Simulation summary

Compound, Space group, Functional, Remark, Result
europium(II) oxide, #194, r2SCAN+rVV10, -, magnetic moment per formula unit 7.0 μB
FeZn2Cu, #123, HSE06 hybrid DFT, other calculations of this phase find no net moment, magnetic moment 2.89 μB/formula unit
Li2Al2TiSi3O12, #1, r2SCAN meta-GGA, -, net magnetic moment 0.00 μB per formula unit
Ba2MnCoO6, P4/mmm, DFT (PBE), another spin order may be lower, total magnetic moment per formula unit 5.97 μB
GaAlO3, R-3, r2SCAN meta-GGA, -, magnetic moment 0.00 μB per formula unit
CuFe4Au3O8, R-3m, r2SCAN+U, the magnetic order is undecided, net moment per formula unit 10.00 μB
Sc6MgZr, #123, r2SCAN meta-GGA, -, total spin moment 0.00 μB/formula unit
CsRb2CeCl6, R3, r2SCAN meta-GGA, another spin order may be lower, magnetic moment per formula unit 1.0 μB
RaWO4, #88, r2SCAN meta-GGA, -, magnetic moment per formula unit 0.00 μB
NaTiVO4, P21/m, r2SCAN meta-GGA, -, total magnetic moment per formula unit 0.00 μB
K2FeC4O4, #70, r2SCAN meta-GGA, -, net moment 0.00 μB/formula unit
Y2CrAlO6, #123, HSE06 hybrid DFT, not the ground state, net magnetic moment 3.0 μB/formula unit
NaPtZn, #129, r2SCAN meta-GGA, -, total spin moment 0.00 μB per formula unit
CaPtSi, #62, DFT (PBE), -, magnetic moment 0.00 μB per formula unit
MnCuInAl, #99, DFT (PBE), another spin order may be lower, magnetic moment 2.61 μB per formula unit
Ba2HoSbO6, #225, r2SCAN meta-GGA, 4f moments left out, total spin moment per formula unit 0.00 μB
palladium dibromide, #58, r2SCAN meta-GGA, -, net moment per formula unit 0.00 μB
CoNiCuSn, #11, DFT-LDA, another spin order may be lower, net moment per formula unit 1.05 μB
Mg2P, #164, r2SCAN meta-GGA, -, total magnetic moment per formula unit 0.00 μB
NdPd2Pb2, #139, PBEsol+SOC, not the ground state, net magnetic moment 3.65 μB per formula unit
CsEuGa4H4, #10, r2SCAN meta-GGA, another spin order may be lower, total spin moment 6.72 μB/formula unit
Ni4GaSi7, #121, r2SCAN meta-GGA, -, net moment per formula unit 0.00 μB
CuZn2InSe4, #121, r2SCAN meta-GGA, -, total spin moment 0.00 μB per formula unit
NiPt5Al2, #139, DFT (PBEsol), -, net magnetic moment 0.48 μB per formula unit